{"formula": "CuZnO2", "sg": "#115", "xc": "DFT (PBE)", "unit cell volume [Å³]": 48.44, "number of atoms in the cell": 4}
{"formula": "Pb3SeTe2", "sg": "P-3m1", "xc": "DFT (PBEsol)", "unit cell volume [Å³]": 190.0, "number of atoms in the cell": 6, "volume per atom [Å³]": 31.67}
{"formula": "EuOBr", "sg": "#129", "xc": "MACE-MPA-0 (machine-learned potential)", "unit cell volume (Z = 2) [Å³]": 139.2}
{"formula": "LuNbO4", "sg": "#125", "xc": "r2SCAN+U", "unit cell volume (12 atoms) [Å³]": 140.3}
{"formula": "AuGaS2", "sg": "#122", "xc": "PBEsol+SOC", "unit cell volume [Å³]": 330.5, "number of atoms in the cell": 16}
{"formula": "SnO2", "sg": "#152", "xc": "DFT (PBE)", "unit cell volume [Å³]": 161.7, "number of atoms in the cell": 9}
{"formula": "LaIr2GeP", "sg": "#129", "xc": "PET-OMat-S (machine-learned potential)", "unit cell volume [Å³]": 178.9, "number of formula units Z": 2}
{"formula": "AlB", "sg": "#166", "xc": "HSE06 hybrid DFT", "unit cell volume (hexagonal axes, 12 atoms) [Å³]": 127.6}
{"formula": "YAuO2", "sg": "#194", "xc": "LDA+U", "unit cell volume [Å³]": 125.6, "number of atoms in the cell": 8}
{"formula": "ThNiCu", "sg": "#191", "xc": "r2SCAN meta-GGA", "unit cell volume (6 atoms) [Å³]": 112.6}
{"formula": "BaSi", "sg": "Cmcm", "xc": "r2SCAN meta-GGA", "unit cell volume (8 atoms) [Å³]": 253.0}
{"formula": "PuSbTe", "sg": "#129", "xc": "DFT-LDA", "unit cell volume [Å³]": 155.4, "number of formula units Z": 2, "volume per atom [Å³]": 25.90}
{"formula": "LaPd8Cu4", "sg": "I4/mmm", "xc": "r2SCAN meta-GGA", "unit cell volume [Å³]": 395.7, "number of formula units Z": 2}
{"formula": "IrBi3", "sg": "#204", "xc": "r2SCAN meta-GGA", "unit cell volume [Å³]": 920.1, "number of formula units Z": 8}
{"formula": "Ba3V4O13", "sg": "#15", "xc": "r2SCAN+rVV10", "unit cell volume (80 atoms) [Å³]": 1315, "volume per atom [Å³]": 16.44}
{"formula": "rock salt GaN", "xc": "PET-MAD-S 1.6 (machine-learned potential)", "unit cell volume [Å³]": 75.11, "number of atoms in the cell": 8}
{"formula": "ScAlN2", "sg": "#12", "xc": "PET-OMat-S (machine-learned potential)", "unit cell volume [Å³]": 161.6, "number of formula units Z": 4}
{"formula": "InGa5Sb3Bi2As", "sg": "#25", "xc": "PET-MAD-S 1.6 (machine-learned potential)", "unit cell volume [Å³]": 357.9, "number of atoms in the cell": 12}
{"formula": "Nb5TaGe4", "sg": "#83", "xc": "DFT (PBEsol)", "unit cell volume [Å³]": 163.4, "number of formula units Z": 1, "volume per atom [Å³]": 16.34}
{"formula": "Y2Be2SiO7", "sg": "P21", "xc": "r2SCAN meta-GGA", "unit cell volume [Å³]": 256.1, "number of formula units Z": 2}
{"formula": "C8H12CuN4O6V2", "sg": "#14", "xc": "r2SCAN+rVV10", "unit cell volume (Z = 2) [Å³]": 660.7}
{"formula": "In3Ga2AsSb4", "sg": "#160", "xc": "HISS", "unit cell volume (hexagonal axes) [Å³]": 918.2, "number of formula units Z": 3}
{"formula": "CsNaMnBr4", "sg": "#11", "xc": "r2SCAN+U+rVV10", "unit cell volume [Å³]": 471.4, "number of atoms in the cell": 14}
{"formula": "Ag2CdSnTe4", "sg": "#42", "xc": "r2SCAN meta-GGA", "unit cell volume [Å³]": 1086, "number of formula units Z": 4, "volume per atom [Å³]": 33.92}
{"formula": "SrMgNiPdSi2", "sg": "#11", "xc": "PET-OMat-S (machine-learned potential)", "unit cell volume [Å³]": 224.4, "number of atoms in the cell": 12, "volume per atom [Å³]": 18.70}
{"formula": "Mg2Cd2SSeTe2", "sg": "#25", "xc": "PET-OMat-S (machine-learned potential)", "unit cell volume [Å³]": 245.2, "number of atoms in the cell": 8}
{"formula": "AgLi2LaBi2", "sg": "#164", "xc": "optB86b-vdW", "unit cell volume (6 atoms) [Å³]": 144.0, "volume per atom [Å³]": 24.00}
{"formula": "Mg2ZnBN3", "sg": "P63/mmc", "xc": "DFT-LDA", "unit cell volume (14 atoms) [Å³]": 166.8, "volume per atom [Å³]": 11.91}
{"formula": "NaRb2TlCl6", "sg": "#148", "xc": "r2SCAN meta-GGA", "unit cell volume (hexagonal axes) [Å³]": 878.6, "number of formula units Z": 3, "volume per atom [Å³]": 29.29}
{"formula": "MoSiN4", "sg": "#160", "xc": "r2SCAN meta-GGA", "unit cell volume (hexagonal axes, Z = 3) [Å³]": 154.4}
{"formula": "AlZrTe", "sg": "#129", "xc": "r2SCAN meta-GGA", "unit cell volume (Z = 2) [Å³]": 134.8}
{"formula": "SiSeS", "sg": "#14", "xc": "r2SCAN+rVV10", "unit cell volume [Å³]": 295.8, "number of atoms in the cell": 12}